We ran r²SCAN on AlMoV2 (Immm) and found that its unit-cell volume is 113.2 Å³ and its number of atoms in the cell is 8. When SiSe2 (C222) is calculated with rev-vdW-DF2, the volume of the unit cell is 150.1 Å³, the number of formula units Z is 2 and the volume per atom is 25.01 Å³. We ran GGA-PBE on TiNdO2S (P4/mmm) and found that its unit-cell volume is 75.92 Å³ and its number of atoms in the cell is 5. We ran r²SCAN on ZnCd2S3 (Cc) and found that its unit cell volume is 559.0 Å³ and its number of formula units Z is 4. We ran MACE-MPA-0 (machine-learned potential) on In2Ni2Cu (P-3m1) and found that its unit cell volume (Z = 1) is 82.05 Å³. When Pt3Sc5 (P63/mcm) is calculated with r²SCAN+rVV10, the unit cell volume (Z = 2) is 306.9 Å³. We ran r²SCAN on InKI4 (I222) and found that its unit cell volume is 586.8 Å³ and its number of formula units Z is 2. We ran PET-MAD-S 1.6 (machine-learned potential) on ordered Sn0.25Si0.25Ge0.5 (Pm) and found that its cell volume V is 99.45 Å³ and its number of atoms in the cell is 4. When NbScGe2 (Pmn21) is calculated with r²SCAN+rVV10, the conventional cell volume is 139.4 Å³, the number of atoms in the cell is 8 and the volume per atom is 17.42 Å³. When Zn2NiMnHfGe4 (P-4m2) is calculated with r²SCAN, the unit cell volume (Z = 2) is 295.6 Å³. We ran r²SCAN0 on ThLi2Cs2O4 (C2/m) and found that its volume of the unit cell (Z = 2) is 311.0 Å³. We ran GGA-PBEsol on YScAlInN4 (Pmm2) and found that its cell volume V (Z = 1) is 93.18 Å³.